First-principles data

Compound; Space group; Method; Result; expt.
NiBi3; Pnma; r²SCAN+rVV10; "crystal density 10.90 g/cm^3; energy relative to the most stable decomposition products 13 meV per atom; cohesive energy per atom 3.13 eV atom⁻¹; N(E_F) 0.46 per eV per atom"; density = 10.9 g/cm³ (single crystal, X-ray density, X-ray diffraction)
ytterbium trihydride; Fm-3m; DFT (r2SCAN); "crystal density 9.04 g/cm^3; energy relative to the most stable decomposition products 86 meV per atom; cohesive energy per atom 2.76 eV atom⁻¹; N(E_F) 0.87 per eV per atom"; density = 8.33 g/cm³ (fcc)
Li3MnF5; P21; DFT (PBE); "crystal density 2.64 g/cm^3; cohesive energy per atom 4.30 eV atom⁻¹"; -
TbRhZn; Pnma; DFT (PBE); "crystal density 9.46 g/cm^3; energy relative to the most stable decomposition products -106 meV per atom; N(E_F) 0.47 per eV per atom"; -
aluminium phosphide; P42/mnm; DFT (r2SCAN); "crystal density 2.24 g/cm^3; energy relative to the most stable decomposition products 72 meV per atom; cohesive energy per atom 4.16 eV atom⁻¹"; "AlP (cubic, F-43m): density = 2.4 g/cm³ (300 K); AlP (sphalerite, F-43m): cohesive energy = 186.85 kcal/mol (heat of atomization from formation and evaporation heats)"
Li10Zn2O7; Amm2; DFT (r2SCAN); "crystal density 2.99 g/cm^3; cohesive energy per atom 3.88 eV atom⁻¹"; -
Hf2Zr3Ir3N; Cmcm; DFT (r2SCAN); "crystal density 13.31 g/cm^3; energy relative to the most stable decomposition products 68 meV per atom; cohesive energy per atom 7.33 eV atom⁻¹; N(E_F) 0.74 per eV per atom"; -
CaCd4O5; I4/m; DFT (r2SCAN); "crystal density 7.20 g/cm^3; energy relative to the most stable decomposition products -3 meV per atom; cohesive energy per atom 3.72 eV atom⁻¹"; -